| compound | space group | functional | remark | result |
|---|---|---|---|---|
| SrSn3Se4 | Cmmm, #65 | r2SCAN+rVV10 | - | conventional cell volume (16 atoms) 449.3 Å³ |
| Sc4Ti2Zn7 | R3m, #160 | r2SCAN meta-GGA | doubtful | conventional cell volume (hexagonal axes, 39 atoms) 672.3 Å³; volume per atom 17.24 Å³ |
| SrYbCuS3 | Cmcm, #63 | r2SCAN meta-GGA | - | unit-cell volume (Z = 4) 515.0 Å³ |
| BaSrTiSnO6 | Pmmm, #47 | rigid-ion Morse (force field) | - | volume of the conventional unit cell 130.8 Å³; number of atoms in the cell 10 |
| HfNi4As4 | C2/m | r2SCAN+rVV10 | - | volume of the conventional unit cell (18 atoms) 259.9 Å³ |
| Pd3Mg7 | Im-3m, #229 | SevenNet-l3i5 (machine-learned potential) | - | volume of the unit cell (40 atoms) 806.3 Å³; volume per atom 20.16 Å³ |
| La6In2GaGe | F222 | HSE12 | - | conventional cell volume (40 atoms) 1214 Å³ |
| Ba5Sb2OSe | P4/mmm, #123 | MS-B86bl | - | unit cell volume 342.6 Å³; number of formula units Z 1 |